Calculated properties

r2SCAN+rVV10 predicts that S in P3121, trigonal has a unit cell volume (9 atoms) of 214.2 Å³. r2SCAN+D4 predicts that NbSBr in R3m, rhombohedral has a unit cell volume (hexagonal axes) of 188.9 Å³ and a number of atoms in the cell of 9. r2SCAN meta-GGA gives intermetallic TaAu12 in Im-3, cubic a unit cell volume (Z = 2) of 469.3 Å³. r2SCAN+U predicts that RbVO(PO4) in P212121, orthorhombic has a unit cell volume of 503.4 Å³ and a number of atoms in the cell of 32. r2SCAN meta-GGA predicts that Be3SiB2 in P31 has a unit cell volume (Z = 6) of 308.9 Å³ and a volume per atom of 8.580 Å³. r2SCAN+rVV10 gives intermetallic MnIr5 in P2/m, monoclinic a unit cell volume of 83.76 Å³, a number of formula units Z of 1 and a volume per atom of 13.96 Å³. DFT (PBE) predicts that ordered Ga0.25Al0.75P0.5As0.5 in Pmm2, orthorhombic has a unit cell volume of 177.5 Å³, a number of atoms in the cell of 8 and a volume per atom of 22.18 Å³. optB88-vdW predicts that BaPbSn2O6 in Amm2 has a unit cell volume of 293.9 Å³ and a number of atoms in the cell of 20. r2SCAN meta-GGA gives rock salt PbSe a unit cell volume of 234.9 Å³ and a number of atoms in the cell of 8. r2SCAN meta-GGA gives Tl3AgO2F4 in Pmc21, orthorhombic a unit cell volume of 315.8 Å³ and a number of atoms in the cell of 20. r2SCAN meta-GGA gives potassium scandium vanadium oxide (K3ScV2O8) in P-3m1, trigonal a unit cell volume of 212.8 Å³ and a number of formula units Z of 1. OFR2 predicts that intermetallic BaSr3Pd in I4mm, tetragonal has a unit cell volume of 462.1 Å³ and a number of formula units Z of 2. r2SCAN meta-GGA gives intermetallic La3CuGa10 in Pmmm, orthorhombic a unit cell volume (14 atoms) of 290.6 Å³. r2SCAN+D3(BJ) predicts that cadmium chloride (CdCl2) in P-4m2, tetragonal has a unit cell volume of 83.99 Å³ and a number of atoms in the cell of 3. DFT (PBEsol) predicts that cesium rubidium bismuth chloride (Cs2RbBiCl6) in Fm-3m, cubic has a unit cell volume of 1506 Å³ and a number of atoms in the cell of 40. r2SCAN+rVV10 predicts that rhodium bismuth antimonide (Rh2BiSb) in P-6m2, hexagonal has a unit cell volume of 79.36 Å³ and a number of atoms in the cell of 4. DFT (PBEsol) predicts that ordered ScGa0.5Al0.5O3 in R3, rhombohedral has a unit cell volume (hexagonal axes) of 306.0 Å³ and a number of atoms in the cell of 30. HISS gives Cu2HgGeS2Te2 in C2, monoclinic a unit cell volume (16 atoms) of 382.1 Å³. MACE-MPA-0 (machine-learned potential) predicts that intermetallic TiCuIn in P63/mmc, hexagonal has a unit cell volume (Z = 2) of 100.7 Å³. EAM (force field) predicts that Fe2Co3Cu3 in P-4m2 has a unit cell volume (8 atoms) of 92.68 Å³ and a volume per atom of 11.58 Å³. PBE+U predicts that CaScMnO4 in P212121 has a unit cell volume of 381.1 Å³, a number of formula units Z of 4 and a volume per atom of 13.61 Å³. DFT (PBE) gives BaNi2Ga9 in P6/mmm a unit cell volume (Z = 1) of 224.6 Å³. r2SCAN+D4 predicts that molybdenum sulfide (Mo4S35) in P-1, triclinic has a unit cell volume of 1719 Å³, a number of formula units Z of 2 and a volume per atom of 22.04 Å³. r2SCAN meta-GGA gives ordered Pd3Te0.5S0.5 in Amm2, orthorhombic (remark: doubtful: it relaxed to a cell whose proportions differ from the given one's by over 8%) a unit cell volume (16 atoms) of 275.8 Å³.